Computed values

r²SCAN+rVV10 gives ZnBeTe2 (space group Cm) (at 300 K) an a-axis lattice thermal conductivity of 16 W/m·K, a κph ∥ b of 18 W/m·K and a lattice thermal conductivity along [001] of 15 W/m·K. r²SCAN predicts that Ca2WN3 (space group P-1) (at 600 K) has a κph of 1.8 W/m·K, an isotopically pure κph of 1.8 W/m·K, a lattice thermal conductivity at a crystallite size of 100 nm of 1.6 W/m·K, a lattice contribution to the thermal diffusivity of 0.70 mm²/s, a volumetric heat capacity at constant volume of 2.52 MJ/(m³ K) and a heat-capacity-weighted anharmonic linewidth-to-frequency ratio in percent of 7.2. r²SCAN gives MgAg5SbO6 (space group P-31c) (for T = 600 K) a κph of 1.3 W/m·K, an isotopically pure κph of 1.3 W/m·K, a lattice thermal conductivity at a crystallite size of 100 nm of 1.2 W/m·K, a lattice contribution to the thermal diffusivity of 0.44 mm²/s, a volumetric heat capacity at constant volume of 2.95 MJ/(m³ K) and a heat-capacity-weighted anharmonic linewidth-to-frequency ratio in percent of 7.5. r²SCAN gives FeAs4 (space group C2/m) (for T = 600 K) a κph of 12 W/m·K, an isotopically pure κph of 12 W/m·K, a lattice thermal conductivity at a crystallite size of 100 nm of 7.8 W/m·K, a lattice contribution to the thermal diffusivity of 5.2 mm²/s, a volumetric heat capacity at constant volume of 2.24 MJ/(m³ K) and a heat-capacity-weighted anharmonic linewidth-to-frequency ratio in percent of 0.74. r²SCAN+rVV10 gives AlBa3S4Cl (space group Pnma) (for T = 300 K) an a-axis lattice thermal conductivity of 0.81 W/m·K, a κph ∥ b of 0.92 W/m·K and a lattice thermal conductivity along [001] of 0.83 W/m·K. r²SCAN predicts that Ga4CdP4S (space group R3m) (for T = 300 K) has a κph of 23 W/m·K, an isotopically pure κph of 24 W/m·K, a lattice thermal conductivity at a crystallite size of 100 nm of 9.7 W/m·K, a lattice contribution to the thermal diffusivity of 13 mm²/s, a volumetric heat capacity at constant volume of 1.73 MJ/(m³ K) and a heat-capacity-weighted anharmonic linewidth-to-frequency ratio in percent of 0.65. r²SCAN+rVV10 gives BaIBr (space group Pnma) (for T = 300 K) an a-axis lattice thermal conductivity of 1.1 W/m·K, a κph ∥ b of 1.1 W/m·K and a lattice thermal conductivity along [001] of 1.2 W/m·K. r²SCAN predicts that InGeO3 (space group P-31m) (for T = 300 K) has a κph of 21 W/m·K, an isotopically pure κph of 21 W/m·K, a lattice thermal conductivity at a crystallite size of 100 nm of 7.9 W/m·K, a lattice contribution to the thermal diffusivity of 9.5 mm²/s, a volumetric heat capacity at constant volume of 2.18 MJ/(m³ K) and a heat-capacity-weighted anharmonic linewidth-to-frequency ratio in percent of 1.2.